Compound; Space group; System; Functional; Remark; Result; expt.
Tl₂Cr₂TeSe₆; C2/m; -; r2SCAN+rVV10 shifted to the HSE06 gap; -; "calculated onset above band gap 0.28 eV; onset of direct absorption at 10 per μm 1.20 eV; direct absorption at 589 nm 25 per μm; efficiency of an ideal solar cell 0.5 μm thick by direct absorption 17.7 %"; -
Sn₂TaSe₂; P6₃/mmc; -; r2SCAN, from the optical spectrum; -; plasma energy of the free electrons 4.84 eV; -
Ru₅Pt₇; Cm; -; r²SCAN; -; "electrons per atom (filled shells, Ru 4d) 7.1; band centre from the Fermi level (filled shells, Ru 4d) -3.17 eV; electrons per atom (filled shells, Pt 5d) 8.9; band centre from the Fermi level (filled shells, Pt 5d) -3.93 eV"; -
Y₂Ir₃Al₅; Cmc2₁; -; r²SCAN; -; formation energy -0.89 eV per atom; -
LuHfZnGa₃Al₁₀; P4mm; -; GGA-PBEsol; -; volume 16.6 Å³ per atom; -
LiY₂AuO₂Te₂; P4̄m2; +1.6% uniaxial strain along [100]; r²SCAN; -; lowest optical phonon at the zone centre (negative if imaginary) 27.61 cm⁻¹; -
Cd5ZnSeS3Te2; Cm; -; HSE; -; calculated smallest direct gap 1.349 eV; -
WHfSSe2Te; P3m1; -; DFT-LDA; -; density of states within about 0.4 eV of the Fermi level 0.257 states/eV per atom; -
Sr₂Ca₂BiSbO; I4mm; -; r²SCAN; -; "powder d 1.44 pm/V; largest d with pump and harmonic polarised alike 2.94 pm/V; Miller ratio 0.004 pm/V"; -
Cu₂InAlTe₄; I4̄2m; fluorine at the tellurium position; HSE; further charges may be stable; "transition level above valence band (+1/-1) 0.58 eV; transition level below conduction band (+1/-1) 0.61 eV"; -
La₂O₂Se; P3̄m1; -; the study of doping limits (r2SCAN, against HSE06's band edges); -; "n-type doping limit below the conduction-band bottom -0.36 eV; p-type doping limit above the valence-band top -0.02 eV"; -
monolayer InSe on TaS2; -; -; r2SCAN+rVV10; -; "unrelaxed work of separation 0.250 J/m²; spacing 3.32 Å; work function of the contact 6.14 eV; change of vacuum level on adding the sheet -0.301 eV"; -
VMoN₂; Pmma; -; DFT-LDA; doubtful: it includes the strain energy of another functional's geometry; formation energy -1.13 eV per atom; -
CuAuIn; Imma; -; r²SCAN; -; "colour CIELAB (L*) 85; colour CIELAB (a*) 2; colour CIELAB (b*) 2; colour CIELAB (C*) 3"; -
Ba₂TeS; P6₃/mmc; -; r2SCAN+rVV10; -; "electrons per atom (filled shells, Ba 5p) 6.0; band centre from the valence band top (filled shells, Ba 5p) -12.57 eV; electrons per atom (filled shells, Te 5s) 1.9; band centre from the valence band top (filled shells, Te 5s) -9.22 eV; electrons per atom (filled shells, Te 5p) 5.4; band centre from the valence band top (filled shells, Te 5p) -0.90 eV"; -
pure-silica chabazite (SiO2); R-3m; -; r²SCAN; -; formation energy -3.00 eV per atom; SiO2 (phase not stated): formation enthalpy = -910.9 kJ/mol, or -3.147 eV/atom (298.15 K, solid)
rock-salt BaO; Fm3̄m; potassium at the barium position; r2SCAN with HSE06 band edges; further charges may be stable; "transition level above valence band (0/-1) 0.35 eV; transition level below conduction band (0/-1) 2.97 eV"; -
Ca₃Au₄In; R3̄m; -; r²SCAN; -; "shear modulus 15.3 GPa; Young's modulus 42.3 GPa; Poisson ratio 0.38; density 9.44 g/cm³; hydrostatic bulk modulus 60.3 GPa; universal anisotropy index 1.1"; -
AgPd₂F₅; C2/m; -; r²SCAN; -; volume 14.3 Å³ per atom; -
Ag₂HgGeTe₂S₂; Fmm2; conduction-band electrons; r2SCAN with spin–orbit coupling; The undoped crystal's own electrons and holes change the coefficient by 10 μV/K or more up to 10¹⁸ per cm³ at 300 K, up to 10¹⁹ at 600 K and up to 10²⁰ at 900 K, and the second set's often at heavier doping and lower temperature too. Those values hang on the overlap, and on giving electrons and holes the same relaxation time. r2SCAN can close a real gap. HSE06 gives these bands a gap of 0.43 eV; "Seebeck coefficient at 300 K (doping 1e+18 per cm³) -48 μV/K; Seebeck coefficient at 300 K (doping 1e+19 per cm³) -78 μV/K; Seebeck coefficient at 300 K (doping 1e+20 per cm³) -49 μV/K"; -
C₁₄H₁₄IN₃O₃S; P1̄; -; r2SCAN+rVV10; -; "nearest neighbours (C–H) 1.08 Å; nearest neighbours (C–O) 1.22 Å; nearest neighbours (C–N) 1.34 Å; nearest neighbours (C–C) 1.37 Å; nearest neighbours (O–S) 1.44 Å; nearest neighbours (N–I) 2.23 Å"; -
CoTeSe; P2₁3; -; r2SCAN with spin–orbit coupling; -; "orbital moments (spins along a, Co) 0.057 μB; orbital moments (spins along a, Te) 0.009 μB; orbital moments (spins along a, Se) 0.004 μB"; -
CuHgInTe₃ (1 0 0); Cm; -; r²SCAN; -; surface energy 0.32 J/m²; -
CdSb2; Pna21; -; r2SCAN+rVV10; -; "shear modulus 16.4 GPa; Young's modulus 43.2 GPa; Poisson ratio 0.32; density 5.58 g/cm³; hydrostatic bulk modulus 39.9 GPa; universal anisotropy index 0.31"; -
Ba₂Mn₂OSe₂F₂; I4/mmm; -; r²SCAN; -; "rms displacement at 298 K (Se, c) 0.095 Å; rms displacement at 298 K (Se, perpendicular to c) 0.097 Å; rms displacement at 298 K (F, c) 0.117 Å; rms displacement at 298 K (F, perpendicular to c) 0.106 Å"; -
Ca₂CO₄; Pnma; -; optB88-vdW; -; calculated band gap 3.74 eV; -
Ni₂CuGa₃; P3̄m1; -; HSE; -; formation energy -0.33 eV per atom; -
Sc2GeSe; R-3m; -; r²SCAN; -; "mean linear thermal expansion (100 K) 7.2 ppm/K; mean linear thermal expansion (200 K) 10.8 ppm/K; mean linear thermal expansion (300 K) 11.8 ppm/K; mean linear thermal expansion (400 K) 12.1 ppm/K; mean linear thermal expansion (500 K) 12.3 ppm/K; mean linear thermal expansion (700 K) 12.4 ppm/K"; -
amorphous In20As8Te72; -; -; r2SCAN+rVV10; a learned potential made the glass; "density 5.722 g/cm³; Young's modulus 22.571 GPa; mean coordination 2.890; mean bond length 2.830 Å; formation energy -0.100 eV/atom"; -
Ca₃Te₂Se; P3̄m1; -; r2SCAN+rVV10; -; bulk modulus 45 GPa; -
RbLaO₂; R3̄m; holes; r2SCAN with spin–orbit coupling; -; "Seebeck coefficient at 300 K (doping 1e+18 per cm³) 686 μV/K; Seebeck coefficient at 300 K (doping 1e+19 per cm³) 488 μV/K; Seebeck coefficient at 300 K (doping 1e+20 per cm³) 298 μV/K; Seebeck coefficient at 300 K (doping 1e+21 per cm³) 148 μV/K"; -
Ba₇CaIr₂O₁₂ (011̄2); R32; BaCa (out of Ba₃Ca) termination above O and O, from the bulk band edges; r²SCAN; The ionisation energy lies outside the usual range, so it may be wrong; surface ionization energy 2.32 eV; -